First-principles data

Q: What does r²SCAN give for Zn2SeS (R3m)?
A: The ab-plane hole mass is 0.46 m_0 and the effective mass of holes in the c direction is 2.0 m_0.

Q: What does r²SCAN give for Cr2Mn3C2 (C2/c)?
A: The volume per atom is 10.2 Å³/atom.

Task: estimate the r2SCAN+U result for ScVO3 (Ibca).
Answer: volume per atom 11.1 Å³/atom

Task: estimate the r²SCAN result for FeCoNiIr (Pmmm).
Answer: principal EFG component Vzz at the Ni site -1.34 ×10²¹ V/m², abs(CQ) for Ni 5.23 MHz and highest ν_NQR(Ni) 2.62 MHz